Calculated properties

Crystal; Space group; Method; Unit cell volume [Å³]; Number of atoms in the cell
fluorite-type CoSi2; Fm-3m; SevenNet-0 (machine-learned potential); 154.2; 12